Computed values

Within r²SCAN, BaCdPH in R$\bar{3}$m, #166 is found to have an energy above the convex hull of 0.0 meV/atom, a cohesive energy of the solid of 2.97 eV per atom and a theoretical density of 5.02 g/cm^3.

Within r2SCAN+U+rVV10, TlGeVI$_{6}$ in P312, #149 is found to have an energy above the convex hull of 74 meV/atom, a theoretical density of 5.25 g/cm^3 and a ΔE$_{f}$ with SOC of -0.457 eV per atom.

K2GeSe3 in P-1 was studied in r2SCAN+rVV10, where its energy above the convex hull equals 0.0 meV/atom, its cohesive energy of the solid equals 3.34 eV per atom and its theoretical density equals 3.49 g/cm^3. When it is measured, the density is 3.48 g/cm³ (triclinic, directly measured density).

Within r2SCAN+rVV10, C$_{30}$H$_{28}$O$_{4}$S$_{4}$ in P$\bar{1}$, #2 is found to have an energy above the convex hull of 189 meV/atom, a cohesive energy of the solid of 4.96 eV per atom and a theoretical density of 1.49 g/cm^3.

Within r2SCAN+U+rVV10, KZnMnBr$_{5}$ in C2/c, #15 is found to have an energy above the convex hull of 24 meV/atom and a theoretical density of 3.89 g/cm^3.

PdSe2Br2 in C2/m was studied in r2SCAN+rVV10, where its energy above the convex hull equals 0.0 meV/atom, its cohesive energy of the solid equals 2.87 eV per atom and its theoretical density equals 5.74 g/cm^3.

Within r2SCAN+rVV10, Ca$_{2}$SeI$_{2}$ in R$\bar{3}$m, #166 is found to have an energy above the convex hull of 14 meV/atom, a cohesive energy of the solid of 4.04 eV per atom, a theoretical density of 4.06 g/cm^3 and a ΔE$_{f}$ with SOC of -2.018 eV per atom.

Within r2SCAN+U, Sr$_{4}$Fe$_{3}$MoO$_{12}$ in P4/mmm, #123 is found to have an energy above the convex hull of 8 meV/atom and a theoretical density of 5.55 g/cm^3.

Sr$_{4}$SnI$_{4}$ in C2/m, #12 was studied in r2SCAN+rVV10, where its energy above the convex hull equals 0.0 meV/atom, its cohesive energy of the solid equals 3.45 eV per atom, its theoretical density equals 4.27 g/cm^3 and its ΔE$_{f}$ with SOC equals -1.547 eV per atom.

Within r²SCAN, BaScPd in P4/nmm is found to have an energy above the convex hull of 107 meV/atom, a cohesive energy of the solid of 3.89 eV per atom and a theoretical density of 4.84 g/cm^3.

Within r2SCAN+rVV10, CsAg$_{2}$InCl$_{6}$ in R3, #146 is found to have an energy above the convex hull of 60 meV/atom, a cohesive energy of the solid of 3.07 eV per atom and a theoretical density of 4.21 g/cm^3.

Within r2SCAN+rVV10, Rb$_{8}$At$_{3}$Br$_{4}$ in C2/m, #12 is found to have an energy above the convex hull of 48 meV/atom, a theoretical density of 3.68 g/cm^3 and a ΔE$_{f}$ with SOC of -1.569 eV per atom.

KZnPuO5 in C2/c was studied in r²SCAN, where its energy above the convex hull equals 97 meV/atom, its cohesive energy of the solid equals 4.60 eV per atom, its theoretical density equals 5.71 g/cm^3 and its ΔE$_{f}$ with SOC equals -2.206 eV per atom.

Hg$_{2}$Sn$_{3}$S$_{8}$ in C2/m, #12 was studied in r2SCAN+rVV10, where its energy above the convex hull equals 29 meV/atom, its cohesive energy of the solid equals 3.21 eV per atom, its theoretical density equals 5.60 g/cm^3 and its ΔE$_{f}$ with SOC equals -0.408 eV per atom.

SrIn$_{2}$F$_{6}$ in C2/c, #15 was studied in r²SCAN, where its energy above the convex hull equals 91 meV/atom, its cohesive energy of the solid equals 4.33 eV per atom and its theoretical density equals 3.91 g/cm^3.

Within r2SCAN+rVV10, C$_{14}$H$_{15}$ClO$_{2}$S in P$\bar{1}$, #2 is found to have an energy above the convex hull of 193 meV/atom, a cohesive energy of the solid of 4.79 eV per atom and a theoretical density of 1.53 g/cm^3.